Simulation summary

Task: estimate the DFT-r2SCAN result for TiNb2Si2 [P4/mbm].
Answer: unit cell volume (10 atoms) 155.1 Å³

Q: What does rev-vdW-DF2 give for mercurous iodide (HgI) [Fm-3m]?
A: The unit-cell volume (8 atoms) is 269.1 Å³ and the volume per atom is 33.63 Å³.

Task: estimate the r2SCAN+rVV10 result for In2GaSe3 [C2/m].
Answer: conventional cell volume 664.0 Å³ and number of atoms in the cell 24

Q: What does WC give for PtNi [R-3m]?
A: The volume of the conventional unit cell (hexagonal axes, Z = 3) is 78.44 Å³.

Task: estimate the DFT-r2SCAN result for Al2WO6 [P42/mnm].
Answer: cell volume V (Z = 2) 173.2 Å³

Q: What does DFT-r2SCAN give for LiCuNb2S4 [R-3m]?
A: The unit cell volume (hexagonal axes, 24 atoms) is 406.1 Å³.

Task: estimate the rev-vdW-DF2 result for Pd2SbTe3 [P-3m1].
Answer: unit-cell volume 307.4 Å³ and number of atoms in the cell 12

Q: What does DFT-PBE give for TmIr3B4 [P63/m]?
A: The unit cell volume (16 atoms) is 180.3 Å³.

Task: estimate the DFT-r2SCAN result for Mg4GeSnO8 [P2/m].
Answer: unit cell volume 145.3 Å³, number of formula units Z 1 and volume per atom 10.38 Å³

Task: estimate the MACE-MPA-0 (machine-learned potential) result for EuTiO2S [P4/mmm].
Answer: unit cell volume 75.73 Å³ and number of formula units Z 1

Task: estimate the DFT-PBEsol result for ZnPt5 [C2/m].
Answer: conventional cell volume 176.8 Å³, number of atoms in the cell 12 and volume per atom 14.74 Å³

Task: estimate the PET-OMAD-S (machine-learned potential) result for ordered Sb2Te1.5Se1.5 [Cm].
Answer: volume of the unit cell (20 atoms) 577.4 Å³

Q: What does DFT-r2SCAN give for ScMo2N3 [P63/mmc]?
A: The volume of the unit cell (Z = 2) is 123.8 Å³.

Task: estimate the DFT-r2SCAN result for MnMoO4 [F-43m].
Answer: unit cell volume 647.5 Å³ and number of atoms in the cell 24

Q: What does DFT-r2SCAN give for CaRe4BeB3 [P2]?
A: The cell volume V (Z = 2) is 235.1 Å³ and the volume per atom is 13.06 Å³.

Task: estimate the PET-MAD-S 1.6 (machine-learned potential) result for Y2Ir2Zn [Immm].
Answer: cell volume 199.4 Å³ and number of formula units Z 2